Computed values

NbSiAs [P4/nmm] | GGA-PBEsol | unit-cell volume: 95.13 Å³ | number of formula units Z: 2
orthorhombic TeO₂ [Fdd2, orthorhombic] | vdW-DF-cx | unit cell volume (24 atoms): 363.7 Å³ | volume per atom: 15.15 Å³
Cu2HgSnSTe2Se [Cm] | HSE | conventional cell volume (Z = 2): 428.0 Å³
trigonal MgCdNF [P3m1, trigonal] | PET-OMat-S (machine-learned potential) | unit-cell volume: 63.90 Å³ | number of formula units Z: 1
Cu2P [Fm-3m] | GGA-PBEsol | cell volume (12 atoms): 158.4 Å³ | volume per atom: 13.20 Å³
cubic HfTiSi [F-43m, cubic] | GGA-PBE | conventional cell volume (Z = 4): 244.1 Å³
cubic Ba₂GaVO₆ [Fm-3m, cubic] | SCAN | volume of the unit cell: 491.3 Å³ | number of formula units Z: 4 | volume per atom: 12.28 Å³
MgAl2O4 [Imma] | r²SCAN | unit cell volume: 259.6 Å³ | number of atoms in the cell: 28